[r2SCAN meta-GGA] orthorhombic HgCu₂SiS₄ [Pmn2₁]: phonon mean free path at which the normalized cumulative κL reaches 0.5 (BTE with r2SCAN, T = 300 K) = 93.2 nm, mean κ_lat at 300 K with no phonon–isotope scattering (r2SCAN phonon BTE) = 1.42 W/m·K, four-phonon contribution to the total scattering rate of heat-carrying phonons at 300 K (BTE, r2SCAN) = 24.5 %
[r2SCAN meta-GGA] tetragonal AgCaF₄ [I4/mcm]: phonon mean free path at which the normalized cumulative κL reaches 0.5 (BTE with r2SCAN, T = 300 K) = 30.6 nm, four-phonon contribution to the total scattering rate of heat-carrying phonons at 300 K (BTE, r2SCAN) = 11.0 %
[r2SCAN meta-GGA] orthorhombic ordered Hg₀.₂₅Cd₀.₇₅O [Pmn2₁]: phonon mean free path at which the normalized cumulative κL reaches 0.5 (BTE with r2SCAN, T = 300 K) = 4.4 nm, four-phonon contribution to the total scattering rate of heat-carrying phonons at 300 K (BTE, r2SCAN) = 23.1 %